formula; space group; case; theory; result
NbFr5S4Cl2; Amm2; -; r2SCAN+rVV10; "calculated minimum vertical gap between the valence and conduction bands 3.01 eV; calculated energy gap including spin-orbit interaction 2.91 eV; calculated minimum vertical band gap in the presence of SOC 3.01 eV"
LaCsP4O12; P21; on the r2SCAN structure; HSE06 with spin-orbit coupling; calculated minimum vertical gap between the valence and conduction bands 7.17 eV
(NH4)2Zn(H2P2O7)2·2H2O; P-1; -; HSE06 hybrid DFT; "calculated minimum vertical gap between the valence and conduction bands 7.21 eV; calculated energy gap including spin-orbit interaction 7.17 eV"
SnK2SeS; P21/m; -; HSE06 hybrid DFT; "calculated minimum vertical gap between the valence and conduction bands 2.01 eV; calculated energy gap including spin-orbit interaction 1.86 eV; calculated minimum vertical band gap in the presence of SOC 1.99 eV"
Gd2CI2; P-3m1; -; r2SCAN+rVV10; "calculated minimum vertical gap between the valence and conduction bands 0.81 eV; calculated energy gap including spin-orbit interaction 0.53 eV"
CrYO4; P21/c; -; HSE06 hybrid DFT; calculated minimum vertical gap between the valence and conduction bands 2.29 eV
Sr3AsN; Imma; -; HSE06 hybrid DFT; "calculated minimum vertical gap between the valence and conduction bands 1.48 eV; calculated energy gap including spin-orbit interaction 1.48 eV"
C11H13N5NiOS4; P21; -; HSE06 hybrid DFT; "calculated minimum vertical gap between the valence and conduction bands 2.19 eV; calculated energy gap including spin-orbit interaction 2.14 eV"